Rb2GeAs2 (space group Ibam) by r2SCAN+rVV10 → Rb 4p PDOS per atom integrated over occupied states 6.0, centroid of the occupied Rb 4p PDOS (E_VBM = 0) -11.95 eV, Ge 4s PDOS per atom integrated over occupied states 1.3, centroid of the occupied Ge 4s PDOS (E_VBM = 0) -9.06 eV, Ge 4p PDOS per atom integrated over occupied states 2.5, As 4s PDOS per atom integrated over occupied states 1.7
Mo8 Nb2 Ta1 (space group C2/m, No. 12) by PBEsol → enthalpy of formation -0.11 eV/atom
Pt2NiGa (space group P4/mmm), neutral Pt vacancy, 32-atom cell by LDA → DOS within ~0.4 eV of EF 0.903 states/eV per atom
Cs2TlInBr4 (space group P2/m) by HSE06 → calculated Eg^dir 3.574 eV
Ge1 O8 Zr3 (space group I-42m, No. 121), Nb_Zr, site 2a at 0 0 0 by r2SCAN with HSE06 band edges → zero-phonon line energy E_ZPL for capture of a hole by the defect with charge 0 3.39 eV, structural relaxation energy after a defect of charge 0 captures a hole 0.77 eV, mean energy of the phonons coupled to hole capture by a centre of charge 0 73 meV, lower limit of the Huang-Rhys parameter for hole capture at q = 0 10.6, classical activation energy for non-radiative capture of a hole by the defect with charge 0 2.21 eV, free-to-bound emission peak (radiative hole capture, initial q = 0) 2.61 eV
Ag4 Cl5 Na1 (space group I4/mmm, No. 139), -0.75% uniaxial strain along [001] by r²SCAN → minimum optical phonon frequency ω_min at the Γ point (imaginary modes negative) 23.19 1/cm
Zr2N (space group P42/mnm) by r²SCAN → minimum optical phonon frequency ω_min at the Γ point (imaginary modes negative) 53.63 1/cm
In1 La2 Sc1 (space group P4/mmm, No. 123) by r²SCAN → colour parameter L* 81, color coordinate a* 4, CIELAB b* 1, CIELAB chroma 5
B1 In1 Zr3 (space group Pm-3m, No. 221) by r²SCAN → B 2p PDOS per atom integrated over occupied states 2.6, occupied B 2p band center relative to the Fermi level -2.35 eV
La1 Ni2 O1 P1 (space group Cmcm, No. 63) by HSE06 → minimum optical phonon frequency ω_min at the Γ point (imaginary modes negative) 75.15 1/cm
Cs5 Cu1 Se12 Y6 (space group P2_1/m, No. 11) by r2SCAN+rVV10 → net magnetic moment μ 0.00 μB/atom
Ge1 O5 Sr1 Zr1 (space group C2/c, No. 15), n-type carriers by HSE06 with spin–orbit coupling → Seebeck coefficient S at T = 900 K and doping concentration 1e+18 cm⁻³ -556 uV/K, Seebeck coefficient S at T = 900 K and doping concentration 1e+19 cm⁻³ -359 uV/K, Seebeck coefficient S at T = 900 K and doping concentration 1e+20 cm⁻³ -175 uV/K, Seebeck coefficient S at T = 900 K and doping concentration 1e+21 cm⁻³ -55 uV/K
As7 Ga8 P1 (space group F-43m, No. 216), As_i by HSE06 → (0/-1) CTL above the VBM 1.00 eV, (0/-1) CTL below the CBM 0.49 eV
Cs3Er2YS6 (space group C2/m) by HSE06 (remark: 4f levels left out) → calculated lowest direct bandgap 3.38 eV
ReP3 (space group Pnma), electrons by r2SCAN with spin–orbit coupling (remark: The undoped crystal's own electrons and holes change the coefficient by 10 μV/K or more up to 10¹⁹ per cm³ at 300 K, up to 10²⁰ at 600 K and up to 10²⁰ at 900 K, and the second set's often at heavier doping and lower temperature too. Those values hang on the gap, and on giving electrons and holes the same relaxation time. r2SCAN usually makes a gap too narrow) → Seebeck coefficient S at T = 600 K and doping concentration 1e+18 cm⁻³ -43 uV/K, Seebeck coefficient S at T = 600 K and doping concentration 1e+19 cm⁻³ -103 uV/K, Seebeck coefficient S at T = 600 K and doping concentration 1e+20 cm⁻³ -270 uV/K, Seebeck coefficient S at T = 600 K and doping concentration 1e+21 cm⁻³ -146 uV/K
Ag6 Al1 (space group C2/m, No. 12) by r²SCAN → Fermi-level DOS projected onto Ag 4d orbitals (per eV per Ag atom) 0.044, Fermi-level DOS projected onto Al 3p orbitals (per eV per Al atom) 0.51
H1 Hg1 N1 O4 (space group P2_1/c, No. 14) by r2SCAN+rVV10 → shortest H–O bond length 0.99 Å, shortest N–O bond length 1.24 Å, shortest Hg–O bond length 2.10 Å
rock-salt PbPo(100) slab by r2SCAN+rVV10 → surface electron affinity (semilocal DFT) 4.08 eV, surface IE (semilocal DFT) 4.53 eV
B3 In4 P6 Sb1 (space group R3m, No. 160) by HSE06 → calculated band-gap energy 0.16 eV
LaCoH4 (space group Cmcm) by r²SCAN → formation energy relative to the convex hull 0.0 meV/atom, cohesive energy 3.55 eV/atom, crystal density 5.83 g/cc
Ba1 Hf5 Sn3 (space group Cmcm, No. 63) by r²SCAN → net magnetic moment μ 0.00 μB/atom
Gd1 Sb1 Sc1 (space group P4/nmm, No. 129) by r2SCAN+rVV10 → magnitude of CQ(Sc) 0.479 MHz, frequency of the uppermost Sc NQR line 0.101 MHz, Sb-site Vzz 3.70 ×10²¹ V/m², asymmetry parameter η of the Sb EFG tensor 0.00, magnitude of CQ(Sb) 48.6 MHz, frequency of the uppermost Sb NQR line 14.6 MHz
Zr2Cu2Ga (space group Immm) by r²SCAN → Curie–Weiss temperature 169 K
F4 Zr1 (space group P2_1/c, No. 14), S_F, site 4e at 0.14 0.66 0.52 by HSE06 (remark: further charges may be stable) → (+3/+1) CTL above the VBM 3.21 eV, (+3/+1) CTL below the CBM 4.63 eV, (+1/0) CTL above the VBM 3.79 eV, (+1/0) CTL below the CBM 4.05 eV, (0/-1) CTL above the VBM 5.17 eV, (0/-1) CTL below the CBM 2.68 eV